{"formula": "ordered Cd₀.₅Mg₀.₅S₀.₅Se₀.₅", "sg": "P3m1", "xc": "PBE+D3(BJ)", "unit cell volume [Å³]": 101.3, "number of atoms in the cell": 4, "volume per atom [Å³]": 25.33}
{"formula": "MnSO4", "sg": "Cmcm", "xc": "MACE-MPA-0 (machine-learned potential)", "unit cell volume [Å³]": 310.1, "number of atoms in the cell": 24}
{"formula": "Ti₂MoN₃", "sg": "Immm", "xc": "DFT-r2SCAN", "unit cell volume [Å³]": 116.5, "number of formula units Z": 2, "volume per atom [Å³]": 9.705}
{"formula": "Al₄Se₃S", "sg": "Cm", "xc": "rev-vdW-DF2", "unit cell volume [Å³]": 387.8, "number of formula units Z": 2}
{"formula": "ordered PtNiGe₀.₅Si₀.₅", "sg": "P6̄m2", "xc": "PET-OMat-S (machine-learned potential)", "unit cell volume [Å³]": 79.75, "number of atoms in the cell": 6, "volume per atom [Å³]": 13.29}
{"formula": "LiTaPd6", "sg": "P4/mmm", "xc": "DFT-r2SCAN", "unit cell volume (8 atoms) [Å³]": 118.8}
{"formula": "Sc₂YAlO₆", "sg": "R3", "xc": "MACE-MPA-0 (machine-learned potential)", "unit cell volume (hexagonal axes, 30 atoms) [Å³]": 346.7}
{"formula": "titanium dioxide(B)", "sg": "C2/m", "xc": "DFT-PBE", "unit cell volume (Z = 8) [Å³]": 293.0, "volume per atom [Å³]": 12.21}
{"formula": "Ag₂PdO₂", "sg": "Immm", "xc": "DFT-r2SCAN", "unit cell volume [Å³]": 136.5, "number of formula units Z": 2, "volume per atom [Å³]": 13.65}
{"formula": "Nb₂CN", "sg": "R3̄m", "xc": "PET-OMat-S (machine-learned potential)", "unit cell volume (hexagonal axes) [Å³]": 135.9, "number of atoms in the cell": 12}
{"formula": "YNi4In", "sg": "F-43m", "xc": "DFT-r2SCAN", "unit cell volume (24 atoms) [Å³]": 341.3}
{"formula": "Na₂In₂GeS₆", "sg": "Cc", "xc": "rVV10", "unit cell volume (Z = 4) [Å³]": 1127}
{"formula": "NaTl-type LiCd", "xc": "DFT-r2SCAN", "unit cell volume [Å³]": 297.0, "number of atoms in the cell": 16}
{"formula": "orthorhombic calcium metagermanate perovskite", "xc": "DFT-HSE06", "unit cell volume (20 atoms) [Å³]": 206.6}
{"formula": "Nb₂Sn", "sg": "I4/mmm", "xc": "DFT-r2SCAN", "unit cell volume (Z = 2) [Å³]": 114.8}
{"formula": "CeRu4P12", "sg": "Im-3", "xc": "r2SCAN0", "unit cell volume (Z = 2) [Å³]": 514.1, "volume per atom [Å³]": 15.12}
{"formula": "chromium borate (CrBO₃)", "sg": "Pnma", "xc": "DFT-PBE", "unit cell volume (Z = 4) [Å³]": 182.4}
{"formula": "CsNbF6", "sg": "F-43m", "xc": "DFT-HSE06", "unit cell volume (32 atoms) [Å³]": 846.1}
{"formula": "Mn₂PtNi₉", "sg": "P4/mmm", "xc": "MACE-MPA-0 (machine-learned potential)", "unit cell volume (Z = 1) [Å³]": 140.4}
{"formula": "SrCaZnF₆", "sg": "P3̄1c", "xc": "DFT-r2SCAN", "unit cell volume [Å³]": 278.5, "number of formula units Z": 2}
{"formula": "NaBa₂BiH₂", "sg": "Pnma", "xc": "DFT-r2SCAN", "unit cell volume (24 atoms) [Å³]": 727.2}
{"formula": "NbMoIr3Co3", "sg": "Pm", "xc": "MACE-MPA-0 (machine-learned potential)", "unit cell volume (Z = 1) [Å³]": 107.9}
{"formula": "Sr₂Si₅N₈", "sg": "Cc", "xc": "r2SCAN+rVV10", "unit cell volume (60 atoms) [Å³]": 744.0}
{"formula": "Ag₂InAsS₄", "sg": "I4̄", "xc": "DFT-HSE06", "unit cell volume [Å³]": 396.0, "number of atoms in the cell": 16, "volume per atom [Å³]": 24.75}